According to DFT (r2SCAN), NaLiTiS3 [P21/m] has a mean Bader basin volume (Na) of 8.8 Å³, a mean Bader basin volume (Li) of 3.8 Å³, a mean Bader basin volume (Ti) of 9.1 Å³ and a mean Bader basin volume (S) of 29.6 Å³. At the DFT (r2SCAN) level, Hf2Zr13 [P-1] shows a mean Bader basin volume (Hf) of 28.8 Å³ and a mean Bader basin volume (Zr) of 22.3 Å³. At the r²SCAN+rVV10 level, FeZr6Cl14 [Cmce] shows a mean Bader basin volume (Fe) of 20.8 Å³, a mean Bader basin volume (Zr) of 13.3 Å³ and a mean Bader basin volume (Cl) of 29.5 Å³. According to DFT (r2SCAN), Ta6Rh5Pt [Immm] has a mean Bader basin volume (Ta) of 13.7 Å³, a mean Bader basin volume (Rh) of 17.3 Å³ and a mean Bader basin volume (Pt) of 19.5 Å³. According to r²SCAN+U, ZnIn2VO6 [P1] has a mean Bader basin volume (Zn) of 9.7 Å³, a mean Bader basin volume (In) of 11.8 Å³, a mean Bader basin volume (V) of 7.1 Å³ and a mean Bader basin volume (O) of 12.4 Å³. At the r²SCAN+rVV10 level, RbAg3ZrS4 [P-43m] shows a mean Bader basin volume (Rb) of 30.0 Å³, a mean Bader basin volume (Ag) of 25.7 Å³, a mean Bader basin volume (Zr) of 13.7 Å³ and a mean Bader basin volume (S) of 31.8 Å³. According to DFT (r2SCAN), Ca3AgGa3Sn2 [P-62m] has a mean Bader basin volume (Ca) of 14.6 Å³, a mean Bader basin volume (Ag) of 25.4 Å³, a mean Bader basin volume (Ga) of 23.3 Å³ and a mean Bader basin volume (Sn) of 36.0 Å³. At the r²SCAN+rVV10 level, (C2H10N2)(C4H2O4) [P-1] shows a mean Bader basin volume (C) of 8.0 Å³, a mean Bader basin volume (H) of 4.2 Å³, a mean Bader basin volume (O) of 16.6 Å³ and a mean Bader basin volume (N) of 12.6 Å³. At the DFT (r2SCAN) level, YAu3 [P63/mmc] shows a mean Bader basin volume (Y) of 14.1 Å³ and a mean Bader basin volume (Au) of 22.1 Å³. At the r²SCAN+rVV10 level, La4SnSeS2 [P2/m] shows a mean Bader basin volume (La) of 23.6 Å³, a mean Bader basin volume (Sn) of 40.9 Å³, a mean Bader basin volume (Se) of 33.6 Å³ and a mean Bader basin volume (S) of 29.5 Å³. According to DFT (r2SCAN), TiNb2Ir5 [Pbam] has a mean Bader basin volume (Ti) of 8.9 Å³, a mean Bader basin volume (Nb) of 11.7 Å³ and a mean Bader basin volume (Ir) of 17.9 Å³. At the r²SCAN+U level, Ag5Cr2F12 [C2/m] shows a mean Bader basin volume (Ag) of 18.5 Å³, a mean Bader basin volume (Cr) of 7.7 Å³ and a mean Bader basin volume (F) of 13.6 Å³. According to DFT (r2SCAN), Rh2PdZn3 [Cmmm] has a mean Bader basin volume (Rh) of 16.4 Å³, a mean Bader basin volume (Pd) of 16.1 Å³ and a mean Bader basin volume (Zn) of 10.6 Å³. According to DFT (r2SCAN), Y5Zr4Co4 [I4/m] has a mean Bader basin volume (Y) of 18.6 Å³, a mean Bader basin volume (Zr) of 22.7 Å³ and a mean Bader basin volume (Co) of 26.9 Å³. At the DFT (r2SCAN) level, Sc2Co12B7 [P-6] shows a mean Bader basin volume (Sc) of 9.3 Å³, a mean Bader basin volume (Co) of 10.0 Å³ and a mean Bader basin volume (B) of 8.2 Å³. According to r²SCAN+rVV10, NH4AgMoSe4 [P1] has a mean Bader basin volume (Ag) of 21.4 Å³, a mean Bader basin volume (Mo) of 15.5 Å³, a mean Bader basin volume (N) of 15.7 Å³, a mean Bader basin volume (H) of 3.3 Å³ and a mean Bader basin volume (Se) of 33.0 Å³.